DFT results

Y₂PdIn (P4/mmm, No. 123) | r2SCAN meta-GGA | reflectivity at 450 nm 45 % | reflectivity at 550 nm 51 % | reflectivity at 633 nm 50 % | reflectivity at 650 nm 50 %
niobium pentoxide (100)/Ca₃Ti₂O₇(110) interface | r2SCAN+rVV10 | W_sep 1.56 J m⁻² | shortest interfacial contact distance 1.96 Å | interface dipole barrier 1.79 eV